[rev-vdW-DF2] Cd3SnSe2Te2 (No. 99): conventional cell volume = 213.4 Å³, number of atoms in the cell = 8, volume per atom = 26.67 Å³
[HSEsol] GaY (No. 63): conventional cell volume = 187.4 Å³, number of formula units Z = 4
[vdW-DF3-opt2] Th3N4 (thorium(IV) nitride) (No. 166): conventional cell volume (hexagonal axes, Z = 3) = 352.4 Å³
[DFT-PBE] NbTaSe5 (No. 8): conventional cell volume = 450.3 Å³, number of atoms in the cell = 14
[PET-OMat-S (machine-learned potential)] PbSnInFe3 (No. 38): conventional cell volume (Z = 2) = 226.3 Å³
[MACE-MPA-0 (machine-learned potential)] NaAuO2 (sodium aurate) (No. 12): conventional cell volume = 114.2 Å³, number of atoms in the cell = 8
[DFT-r2SCAN] HgLi2SiSe4 (No. 121): conventional cell volume (16 atoms) = 383.7 Å³
[DFT-r2SCAN] Mg3ZnGa2Al3 (P-62m): conventional cell volume = 161.0 Å³, number of atoms in the cell = 9, volume per atom = 17.89 Å³
[DFT-r2SCAN] HoWO4Br (P-1): conventional cell volume = 494.5 Å³, number of formula units Z = 4
[PET-OMat-S (machine-learned potential)] PbSn3Te4 (No. 221): conventional cell volume (Z = 1) = 268.8 Å³
[DFT-PBEsol] SrLaFe2O6 (P4/mmm): conventional cell volume (Z = 1) = 110.2 Å³
[PET-OMat-S (machine-learned potential)] Ti2PbSrO6 (No. 123): conventional cell volume (Z = 1) = 123.9 Å³, volume per atom = 12.39 Å³
[PET-OMat-S (machine-learned potential)] Ni5Fe (No. 189): conventional cell volume (6 atoms) = 65.52 Å³
[PET-OMat-S (machine-learned potential)] Ga2AlLa3Sr3Si3 (No. 5): conventional cell volume = 679.3 Å³, number of atoms in the cell = 24, volume per atom = 28.30 Å³
[DFT-PBEsol] Sn4Pd3 (No. 12): conventional cell volume = 290.8 Å³, number of formula units Z = 2
[PET-MAD-S 1.6 (machine-learned potential)] Ca2Cs2H2ClF3 (No. 69): conventional cell volume = 849.4 Å³, number of atoms in the cell = 40